Within r2SCAN+U, Ca4FeO5 (Cm) is found to have a ρ of 3.79 g/cm3 and an energy relative to the most stable decomposition products of 32 meV atom⁻¹.
beta-beryllium oxide was studied in r2SCAN, where its ρ equals 2.91 g/cm3 and its energy relative to the most stable decomposition products equals 15 meV atom⁻¹. As measured, it has a density of 2.69 g/cm³ (rutile, high-temperature form, above about 2050 C).
Within r2SCAN, Tl₄BaV₂O₈ (Cmc2₁) is found to have a ρ of 6.63 g/cm3, an energy relative to the most stable decomposition products of 23 meV atom⁻¹ and an E_coh per atom of 4.91 eV atom⁻¹.
Within r2SCAN+U, MgFe₂F₆ (C2/m) is found to have a ρ of 3.91 g/cm3 and an energy relative to the most stable decomposition products of 8 meV atom⁻¹.
KBC₅ (I4̄m2) was studied in r2SCAN, where its ρ equals 3.53 g/cm3 and its E_coh per atom equals 5.78 eV atom⁻¹.
Within rev-vdW-DF2, SnICl (Pmn2₁) is found to have a ρ of 5.00 g/cm3 and an energy relative to the most stable decomposition products of 28 meV atom⁻¹.
Within LDA, KBaNb₂Se₆ (Cm) is found to have a ρ of 5.63 g/cm3 and a total density of states (TDOS) at E_F of 0.12 per eV per atom.
ordered ZnSe₀.₅S₀.₅ (P4̄m2) was studied in r2SCAN, where its ρ equals 4.76 g/cm3, its energy relative to the most stable decomposition products equals 10 meV atom⁻¹ and its E_coh per atom equals 3.01 eV atom⁻¹.
Within PBEsol, GaCu (P3m1) is found to have a ρ of 7.995 g/cm3, a ⟨d_NN⟩ of 2.530 Å, a lattice parameter a of 2.775 Å, a cell length c of 8.302 Å and a ⟨d_NN⟩ (Ga site, 12-fold coordination) of 2.747 Å.
Within PBE, Cs₂HgO₂ (I4/mmm) is found to have a ρ of 5.51 g/cm3, an energy relative to the most stable decomposition products of -237 meV atom⁻¹ and an E_coh per atom of 2.61 eV atom⁻¹.
Within r2SCAN, U2PtC2 (I4/mmm) is found to have a ρ of 14.55 g/cm3, an energy relative to the most stable decomposition products of 0 meV atom⁻¹, an E_coh per atom of 6.86 eV atom⁻¹ and a total density of states (TDOS) at E_F of 0.63 per eV per atom.
ZrCuSi (Pnma) was studied in r2SCAN, where its ρ equals 6.56 g/cm3, its energy relative to the most stable decomposition products equals -40 meV atom⁻¹, its E_coh per atom equals 5.46 eV atom⁻¹ and its total density of states (TDOS) at E_F equals 0.39 per eV per atom.
Within r2SCAN+rVV10, CaBe2P2 (P-3m1) is found to have a ρ of 2.51 g/cm3 and an E_coh per atom of 4.28 eV atom⁻¹.
Within r2SCAN, KLiS (P2₁3) is found to have a ρ of 1.83 g/cm3, an energy relative to the most stable decomposition products of 68 meV atom⁻¹ and an E_coh per atom of 3.15 eV atom⁻¹.
Within r2SCAN+U, CoScAlO4 (R3m) is found to have a ρ of 4.27 g/cm3 and an energy relative to the most stable decomposition products of 41 meV atom⁻¹.
RbCuO₂ (Pmmm) was studied in r2SCAN+rVV10, where its ρ equals 4.92 g/cm3, its energy relative to the most stable decomposition products equals 69 meV atom⁻¹ and its E_coh per atom equals 3.75 eV atom⁻¹.